{"formula": "cubic CaCl6K2V", "sg": "Fm-3m, cubic", "xc": "r²SCAN + spin-orbit coupling", "anisotropy constant K [MJ/m³]": -0.0031, "MAE [meV per magnetic atom]": -0.0052}
{"formula": "triclinic Bi4Cu3O14V2", "sg": "P-1, triclinic", "xc": "DFT-r2SCAN", "elastic stiffness C45 [GPa]": 0.9, "elastic stiffness C46 [GPa]": 2.6, "elastic stiffness C56 [GPa]": -11.6}
{"formula": "orthorhombic Sn3Y", "sg": "Amm2, orthorhombic", "xc": "DFT-r2SCAN", "interband contribution to ε_2 at 0.5 eV": 107, "interband contribution to ε_2 at 0.75 eV": 80, "interband contribution to ε_2 at 1 eV": 68, "interband contribution to ε_2 at 1.25 eV": 50, "interband contribution to ε_2 at 1.5 eV": 37, "interband contribution to ε_2 at 2 eV": 26}
{"formula": "Sr3Al2P4", "sg": "C2/c", "case": "Co on Al's site", "xc": "r²SCAN with HSE06 band edges", "ZPL position for electron capture by a center of charge 0 [eV]": 1.42, "Franck–Condon relaxation energy on electron trapping by the 0 charge state [eV]": 0.35, "average phonon energy for electron capture in charge state 0 [meV]": 29, "lower bound on the Huang–Rhys factor S for electron capture in charge state 0": 12.0, "classical activation energy for non-radiative electron capture by a centre of charge 0 [eV]": 0.83, "PL peak position for radiative electron capture by the 0 charge state [eV]": 1.07}
{"formula": "monoclinic Ca2Fe2N3", "sg": "C2/m, monoclinic", "case": "uniaxial strain ∥ [010]: -0.8%", "xc": "DFT-r2SCAN", "density of states within about 0.2 eV of the Fermi energy [states/eV per atom]": 0.656, "E(ε) − E(0) [meV/atom]": 0.348, "stress along the uniaxial loading direction (positive for tension) [GPa]": -1.088}
{"formula": "TiTaFeRu", "sg": "P4mm", "xc": "DFT-r2SCAN", "atomic volume [Å3/atom]": 14.5}
{"formula": "brownmillerite-type Ca2FeGaO5", "xc": "r²SCAN+U", "shear modulus [GPa]": 64.9, "modulus of elasticity [GPa]": 169, "ν": 0.30, "ρ [g cm⁻³]": 4.28, "bulk modulus −V(∂P/∂V) [GPa]": 140, "universal elastic anisotropy index": 0.05}
{"formula": "tetragonal CuPd2Zr3", "sg": "P4/mmm, tetragonal", "xc": "DFT-r2SCAN", "density of states at the Fermi energy [per eV per atom]": 1.05}